Formula & Symmetry & Case & Method & Result \\
\hline
Cd₅SeS₄ & R3m & interstitial hydrogen (Hᵢ), in the growth regime where the defect forms most readily & r²SCAN+rVV10 with HSE06 band edges & energy of defect formation with the Fermi level at the gap centre 1.36 eV \\
Sc-Au-Ga compound Sc₅AuGa₂ & I4/mcm & - & r²SCAN & elastic modulus c11 142 GPa; elastic modulus c12 65.4 GPa; elastic modulus c13 58.0 GPa; elastic modulus c33 111 GPa; elastic modulus c44 32.4 GPa; elastic modulus c66 57.6 GPa \\
BaZrO₃ (barium zirconate) & R-3c & - & r²SCAN & in-plane (ab) electron effective mass 0.56 m_0; electron effective mass along the c axis 0.55 m_0 \\
C₁₅H₉NO₄ & P-1 & - & r²SCAN+rVV10 shifted to the HSE06 gap & refractive index in the long-wavelength limit 2.04; ion-clamped dielectric constant 4.15; index of refraction n for 589 nm light 2.41; long-wavelength birefringence 0.916; optical birefringence at 589 nm 1.627; direct-transition absorption onset at α = 1 × 10⁴ cm⁻¹ 2.37 eV \\